Calculated properties

## Ba₃SrIrO₆ (R3̄c), (022̄1) face, O-terminated, with O, BaSrO (out of BaSrO₂) and O beneath, from the bulk band edges
r²SCAN results
surface ionization potential (IP): 2.98 eV

## Mg₃Mn₄O₇ (Immm)
r2SCAN+U results
B/G ratio: 1.82
longitudinal wave speed cL: 7.74 km s⁻¹
transverse acoustic velocity: 4.36 km s⁻¹
average sound velocity: 4.85 km s⁻¹
T_Debye: 664 K
minimum lattice thermal conductivity: 1.9 W/m·K

## Ca₇CuPt₂O₁₂ (C2)
r2SCAN and HSE06 results
highest polar LO phonon frequency: 672 1/cm

## ScNiC₂, (100) surface slab, around 8 Å in thickness
HSE06 results
E_vac − EF: 3.66 eV

## Ca₃PBr₃ (P2₁/m)
r2SCAN+rVV10 results
ΔHf: -2.04 eV/atom

## TaCoB3 (Cmcm)
r²SCAN results
R(450 nm): 51 %
R(550 nm): 55 %
R(633 nm): 58 %
R(650 nm): 58 %

## LuFe₂O₅ (P2₁/c)
r2SCAN+U results
magnetic moment per atom: 0.00 μB/atom

## LaPt₂As₂ (I4/mmm)
GGA-PBEsol results
ρλ figure of merit for basal-plane transport: 10.27 10⁻¹⁶ Ω m²
bulk resistivity × MFP, c direction: 21.05 10⁻¹⁶ Ω m²
ν_VRH: 0.385
aggregate compressional wave velocity VP: 4.003 km s⁻¹
polycrystalline shear wave velocity: 1.732 km s⁻¹
Debye temperature (elastic): 215.6 K

## NaTl₂Cr₃F₁₂ (C2/m)
r2SCAN+U shifted to the HSE06 gap results
long-wavelength limit of the optical refractive index n∞: 1.60
optical permittivity ε_opt: 2.57
refractive index at a wavelength of 589 nm: 1.62
Δn (long-wavelength limit): 0.035
birefringence Δn at 589 nm: 0.037
Abbe number Vd: 47

## U₂Ti (P6/mmm)
r²SCAN results
stiffness coefficient c11: 321 GPa
stiffness coefficient c12: 77.0 GPa
stiffness coefficient c13: 29.3 GPa
stiffness coefficient c33: 327 GPa
stiffness coefficient c44: 147 GPa

## CuIn₃Sb₂Te₂ (P4̄m2)
r2SCAN+rVV10 results
average on-site harmonic force constant for copper: 55 N/m
average on-site harmonic force constant for indium: 113 N/m
average on-site harmonic force constant for antimony: 137 N/m
average on-site harmonic force constant for tellurium: 111 N/m

## hexagonal Laves phase zirconium dialuminide, (101̄1) face, terminated by a half-occupied layer of Al, with 2 Al beneath
r²SCAN results
surface energy: 1.89 J m-2